Calculations on LaSe2F (P-1) with HSE06 yield an electronic permittivity of 5.62, a refractive index of 2.37, a birefringence of 0.339, a reflectance below the gap of 0.165 and an electronic polarisability of 13.9 Å³ per formula unit. With HSE06, we obtain for a titanium-for-hafnium substitution next to an aluminum-for-zirconium substitution in HZO (Pc) (compositionally ordered alloy) (remark: the host may rearrange around Al_Zr–Ti_Hf(+2); shallow levels aren't counted) a highest stable charge of 2 e. Calculations on a (100)-oriented surface of Yb-Ni-Cd compound YbNi4Cd (F-43m) (terminated by half a plane of Yb, with 2 Ni beneath) with r²SCAN yield an outer atoms move out from slab middle (Yb) of -0.03 Å. Calculations on electron carriers in La3WO9B (P63) with HSE06+SOC yield a highest power factor over relaxation time (300 K) of 5.7 ×10¹⁰ W/(m K² s), a highest power factor over relaxation time (600 K) of 8.1 ×10¹⁰ W/(m K² s) and a highest power factor over relaxation time (900 K) of 8.0 ×10¹⁰ W/(m K² s). Calculations on tetragonal perovskite strontium chromite with r2SCAN+U yield a states at the Fermi level of 0.57 per eV per atom. With r2SCAN+rVV10, we obtain for CaZn2B2O6 (P-3) an energy above hull of 122 meV/atom, a cohesive energy of 5.58 eV/atom and a density of 3.72 g/cm³. Calculations on a film of Rh(111) on KCl(110) with r2SCAN+rVV10 (remark: this method failed a lab check: a work of adhesion's change between two substrates) yield a work of separation of 0.580 J/m², a work of adhesion (at most twice the metal's surface energy) of 0.580 J/m² and a contact angle of 142 degrees. With r2SCAN+rVV10, we obtain for the magnesium copper tin arsenide MgCuSn2As4 (I-4) a calculated band gap with spin-orbit coupling of 0.00 eV. With r2SCANh, we obtain for BeGa2O4 (I-42d) a formation energy of -2.3 eV per atom. Calculations on SiN2H6F4 (P21/c) with r²SCAN yield a r2SCAN gap without the coupling of 7.59 eV. With HSE06+SOC, we obtain for electron carriers in germanium diselenide (Fdd2) a Seebeck coefficient at 900 K (doping 1e+18 per cm³) of -689 μV/K, a Seebeck coefficient at 900 K (doping 1e+19 per cm³) of -491 μV/K, a Seebeck coefficient at 900 K (doping 1e+20 per cm³) of -292 μV/K and a Seebeck coefficient at 900 K (doping 1e+21 per cm³) of -105 μV/K. Calculations on the Ni-Rh-Sn compound NiRh2Sn4 (C2/m) with r²SCAN yield a field gradient Vzz (Ni) of -3.15 ×10²¹ V/m², a field gradient's asymmetry (Ni) of 0.83, a quadrupole coupling size (Ni) of 12.3 MHz, a highest NQR line (Ni) of 6.84 MHz, a field gradient Vzz (Rh) of 4.88 ×10²¹ V/m² and a field gradient's asymmetry (Rh) of 0.38. Calculations on YIr2Sn2 (P4/nmm) with r²SCAN yield a field gradient Vzz (Y) of 3.06 ×10²¹ V/m² and a field gradient's asymmetry (Y) of 0.00. With r2SCAN+rVV10, we obtain for a SbSiSe3(10-17) slab (R-3) (Se-terminated, with Se (out of SiSe), Si (out of SiSe), SbSe and Se beneath) an outer atoms move out from slab middle (Se) of 0.00 Å. With r2SCAN+rVV10, we obtain for melt-quenched amorphous Hf0.89Si0.06Ta0.05Ox (remark: a learned potential made the glass) an electronic dielectric constant of 4.26 and a static dielectric constant of 18.8. Calculations on Cs2SnSe2S (C2/m) with r2SCAN+rVV10 yield an electron mass (at 11° from [10−1]) of 0.40 m_e, an electron mass (along b) of 0.56 m_e and an electron mass (at 11° from [101]) of 0.67 m_e. With HSE06, we obtain for an iron-for-niobium substitution in Nb-In compound Nb3In (Pm-3n) (on 1 of 24 sublattice sites) a density of states within about 0.4 eV of the Fermi level of 0.795 states/eV per atom, a spin polarisation near the Fermi level of -2.93 % and a largest spin moment on one atom of 3.303 μB. Calculations on a-Ti0.5Cu0.29B0.21 with r²SCAN (remark: a learned potential made the glass; this method failed its lab check) yield a total thermal conductivity (100 K) of 1.72 W/(m K), a total thermal conductivity (150 K) of 2.46 W/(m K), a total thermal conductivity (200 K) of 3.15 W/(m K), a total thermal conductivity (250 K) of 3.81 W/(m K), a total thermal conductivity (400 K) of 5.75 W/(m K) and a total thermal conductivity (500 K) of 7.04 W/(m K). Calculations on the (001) surface of Mn3(BO3)2 (Pnnm) (ending in Mn over 2 O, from the bulk band edges) with HSE06 yield a surface ionization energy of 5.4 eV. Calculations on the Y-Au-In compound Y2Au6In (P-3m1) with r²SCAN yield a states at the Fermi level per eV per atom of its element (Y 4d) of 0.78, a states at the Fermi level per eV per atom of its element (Au 5d) of 0.067, a states at the Fermi level per eV per atom of its element (In 5s) of 0.099 and a states at the Fermi level per eV per atom of its element (In 5p) of 0.42. Calculations on the barium magnesium hafnium sulfide Ba2MgHfS5 (Cmc21) with r2SCAN+rVV10 yield an electron mass (along a) of 0.25 m_e, an electron mass (along c) of 0.94 m_e and an electron mass (along b) of 3.3 m_e. With r²SCAN, we obtain for the Y-Sc-Zn compound YSc2Zn9 (R-3m) a bulk modulus of 92 GPa. Calculations on the cubic Y2O3(110)/cubic HfO2(110) heterointerface with r2SCAN+rVV10 with HSE06 band edges yield a valence offset (film less substrate) of -0.74 eV and a conduction offset (film less substrate) of -0.49 eV. Calculations on the lithium calcium ruthenium oxide LiCa2RuO6 (P21/c) with r²SCAN yield a mean Bader basin volume (Li) of 2.9 Å³, a mean Bader basin volume (Ca) of 11.3 Å³, a mean Bader basin volume (Ru) of 8.7 Å³ and a mean Bader basin volume (O) of 13.0 Å³.